| Crystal | Space group | System | Functional | Remark | Result |
|---|---|---|---|---|---|
| PdSeO₃ | Pnma | - | r2SCAN | - | hole mass along the a-axis 1.6 mₑ; hole effective mass along the c axis 2.1 mₑ; mh* (∥ b) 3.8 mₑ |
| amorphous La59Si41 oxide | - | - | r²SCAN+rVV10 | a learned potential made the glass | ion-clamped dielectric constant 3.49; εs 17.2 |
| Sb₂Se₃ | C2/m | temperature: 600, bands: hse06, carriers: electrons, doping: 19 | r²SCAN's bands fitted to HSE06's (with spin-orbit coupling) | - | electronic band gap used (HSE06 hybrid functional, spin-orbit effects included) 0.75 eV |
| BaSrPd2P2 | P-3m1 | - | r2SCAN | - | length of lattice vector a 4.171 Å; c-axis length 9.243 Å |